Calculated properties

Formula & Symmetry & Case & expt. & Functional & Remark & Result \\
\hline
tetragonal NbPb2CGe2 & #119 & - & - & HSE06 hybrid DFT & - & lowest optical phonon at the zone centre (negative if imaginary) -56.57 cm⁻¹ \\
tetragonal germanium(IV) sulfide & #122 & point defect V_S, at the chemical potential limit most favorable to the defect & - & r2SCAN with HSE06 band edges & - & formation energy with Fermi level at valence band top (charge +2) -0.72 eV; formation energy with Fermi level at valence band top (charge +1) 0.71 eV; formation energy with Fermi level at valence band top (charge 0) 0.98 eV; formation energy with Fermi level at valence band top (charge -1) 3.27 eV; formation energy with Fermi level at valence band top (charge -2) 5.86 eV \\
rhombohedral MnAuSe2 & #166 & - & - & r2SCAN meta-GGA & - & states at the Fermi level 0.27 per eV per atom \\
tetragonal Cr2MnNi9 & #123 & - & - & r2SCAN meta-GGA & - & permittivity at 633 nm (ε1) 8.6; permittivity at 633 nm (ε2) 30 \\
monoclinic Ta2VN5 & #6 & - & - & r2SCAN meta-GGA & - & largest atomic moment 1.28 μB; magnetisation 0.00 T; size of the spin polarisation at Fermi level 0.00 % \\
half-Heusler MgPdSb & #216 & - & - & r2SCAN meta-GGA & - & electron phonon coupling lambda 0.35; three lowest branches share of lambda 50 %; superconducting temperature 0.00 K; superconducting temperature anisotropic 0.00 K; Sommerfeld coefficient with phonon enhancement 3.8 mJ/(K² mol of formula units); states of both spins at Fermi level 0.40 per eV per atom \\
MgAl2O4(100)/ZnAl2O4(100) junction, fit 2 & - & - & - & r2SCAN+rVV10 & - & shortest distance across 1.91 Å \\
tetragonal SrRu2Zn2B(001) slab & #123 & terminated by a half layer of Sr over Zn & - & r2SCAN meta-GGA & - & work function 2.14 eV \\
trigonal NaLaMgH6 & #143 & - & - & r2SCAN meta-GGA & - & quadrupole coupling size (La) 48.6 MHz; highest NQR line (La) 10.4 MHz; field gradient Vzz (Mg) 1.31 ×10²¹ V/m²; field gradient's asymmetry (Mg) 0.00; quadrupole coupling size (Mg) 6.31 MHz; highest NQR line (Mg) 1.89 MHz \\
γ-CuBr & F-43m & - & zone-centre TO phonon 125 cm⁻¹ (zincblende) & vdW-DF-cx & - & TO phonon at Γ 139 cm⁻¹ \\
Pt(111)/YAlO3(100) junction & - & - & - & r2SCAN+rVV10 & this method failed a lab check: work of separation & work of separation 1.47 J/m² \\
tetragonal Ga2GeSe & #122 & at 4 gigapascals & - & HSE06 hybrid DFT & - & lowest optical phonon at the zone centre (negative if imaginary) 63.67 cm⁻¹ \\
orthorhombic Zr4PdN2 & #63 & - & - & r2SCAN meta-GGA & - & shear modulus 98.4 GPa; Young's modulus 251 GPa; Poisson ratio 0.27; density 7.54 g/cm³; hydrostatic bulk modulus 186 GPa; universal anisotropy index 0.09 \\
NaK2I3 & C2/m & - & - & r2SCAN meta-GGA & - & volume 40.8 Å³/atom \\
K(110) in contact with ZrO2(111) (baddeleyite type) & - & - & - & r2SCAN+rVV10 with HSE06 band edges & - & electron barrier 0.30 eV \\
hexagonal YZnSi & #194 & - & - & r2SCAN meta-GGA & - & absorption of a small sphere in water (400 to 700 nm) 15 μm²/μm³; absorption of a small sphere in water (700 to 1350 nm) 7.0 μm²/μm³ \\
rhombohedral RbBe2PuF8 & #155 & - & - & r2SCAN meta-GGA & - & site moments (Pu) 4.40 μB \\
cubic ordered K0.5Na0.5TaO3 & #225 & -1.5% equibiaxial strain in (001) & - & MACE-MPA-0 (machine-learned potential) & - & energy relative to the unstrained cell 8.311 meV/atom; mean in-plane stress, positive in tension -7.146 GPa \\
orthorhombic La5PdAg2 & #55 & - & - & r2SCAN meta-GGA & - & field gradient Vzz (Pd) 19.4 ×10²¹ V/m²; field gradient's asymmetry (Pd) 0.23; quadrupole coupling size (Pd) 309 MHz; highest NQR line (Pd) 91.8 MHz; field gradient Vzz (Ag) 6.04 ×10²¹ V/m²; field gradient's asymmetry (Ag) 0.01 \\
CdGaAsS & R3m & S on As's site & - & r2SCAN with HSE06 band edges & - & transition level below conduction band (+1/0) 0.01 eV \\
rhombohedral ScTaC2 & #166 & - & - & r2SCAN meta-GGA & - & resistivity times mean free path along worst axis 27.8 ×10⁻¹⁶ Ω m² \\
tetragonal Ca4PdAu3 & #139 & - & - & r2SCAN meta-GGA & - & colour CIELAB (L*) 80; colour CIELAB (a*) 1; colour CIELAB (b*) 5; colour CIELAB (C*) 5 \\
monoclinic zirconium dioxide & - & (H_i–Sr_Zr) defect complex & - & HSE06 hybrid DFT & the host may rearrange around Sr_Zr–H_i(+1) & net spin moment (charge +1) 0 μB \\
non-crystalline Al0.37Zr0.25Si0.24B0.14O1.745 & - & - & - & r2SCAN+rVV10 & a learned potential made the glass & density 3.306 g/cm³; Young's modulus 93.3 GPa; mean coordination of the cations 4.55; mean bond length 1.833 Å; formation energy -3.14 eV/atom \\
orthorhombic germanium monosulfide & #63 & - & GeS (amorphous): density 3.31 g/cm³ & rev-vdW-DF2 & - & density 4.31 g/cm³; energy above competing phases 43 meV/atom \\
tetragonal YAuCu & #107 & - & - & HSE12s & - & theoretical band gap 0.00 eV \\
BaCo2SnN2 & Cmmm & - & - & r2SCAN meta-GGA & - & magnetic moment 0.00 μB/atom \\
tetragonal BaCuAuSn2 & #119 & - & - & r2SCAN meta-GGA & - & electrons per atom (filled shells, Sn 5s) 1.6; band centre from the Fermi level (filled shells, Sn 5s) -7.36 eV; electrons per atom (filled shells, Sn 5p) 3.3; band centre from the Fermi level (filled shells, Sn 5p) -2.60 eV \\
orthorhombic YVB4 & #55 & - & - & DFT (PBEsol) & - & plasma energy 1.8 eV; root mean square Fermi speed 0.27 ×10⁶ m/s; states of both spins at Fermi level 0.16 per eV per atom; electron phonon coupling lambda 0.13; transport electron phonon coupling 0.14; phonon energy below which half of the transport coupling lies 44 meV \\
monoclinic K2Ru(NO)(NO2)2Cl3 & #11 & - & - & r2SCAN meta-GGA & - & distance to the next valence band 0.00 eV \\
SrSnSe2 & Cm & holes & - & HSE06 + spin-orbit coupling & - & Seebeck coefficient at 900 K (doping 1e+18 per cm³) 324 μV/K; Seebeck coefficient at 900 K (doping 1e+19 per cm³) 293 μV/K; Seebeck coefficient at 900 K (doping 1e+20 per cm³) 156 μV/K \\
orthorhombic WNbC2 & #38 & using the WMoC2 cell parameters & - & HSE06 hybrid DFT & - & theoretical band gap 0.00 eV \\